{"compound": "GaAl2Te3", "space_group": "C2/m", "system": "CB electrons", "method": "r²SCAN + SOC", "Seebeck coefficient at 600 K (doping 1e+18 per cm³) [μV/K]": -640, "Seebeck coefficient at 600 K (doping 1e+19 per cm³) [μV/K]": -442, "Seebeck coefficient at 600 K (doping 1e+20 per cm³) [μV/K]": -251, "Seebeck coefficient at 600 K (doping 1e+21 per cm³) [μV/K]": -95}
{"compound": "3C-silicon carbide", "system": "Ca at the Si position, in the growth that favours it most", "method": "r²SCAN with HSE06 band edges", "formation energy with Fermi level at valence band top (charge +2) [eV]": 5.45, "formation energy with Fermi level at valence band top (charge +1) [eV]": 5.29, "formation energy with Fermi level at valence band top (charge 0) [eV]": 6.25, "formation energy with Fermi level at valence band top (charge -1) [eV]": 7.69, "formation energy with Fermi level at valence band top (charge -2) [eV]": 9.65}
{"compound": "Li2Mn3GeO6", "space_group": "P31m", "method": "r²SCAN+U", "calculated least direct gap [eV]": 1.61}
{"compound": "MgZn7O8", "space_group": "Cm", "method": "DFT-r2SCAN", "remark": "without LO-TO splitting", "highest zone-center phonon frequency [cm⁻¹]": 554}
{"compound": "I-42d AgAlS2(101)/P-4m2 InGaP2(100) [zincblende (110)]", "method": "r²SCAN+rVV10", "work of separation [J/m²]": 0.735, "shortest distance across [Å]": 2.40, "interface dipole [eV]": 0.287}
{"compound": "Mn2IrGe", "space_group": "P4/mmm", "method": "DFT-r2SCAN", "elastic constant (C11) [GPa]": 234, "elastic constant (C12) [GPa]": 119, "elastic constant (C13) [GPa]": 118, "elastic constant (C33) [GPa]": 265, "elastic constant (C44) [GPa]": 101, "elastic constant (C66) [GPa]": 73.7}
{"compound": "LaHBr2", "space_group": "P6_3/mmc", "method": "phonons at Γ and the response to a field (r²SCAN+rVV10)", "static permittivity, as AMSET was given it": 7.0, "polar phonon's effective energy [meV]": 33}
{"compound": "Ti3Rh4Au(10-10)", "space_group": "R-3m", "system": "3.8 Å film", "method": "DFT-HSE06", "calculated band gap [eV]": 0.00}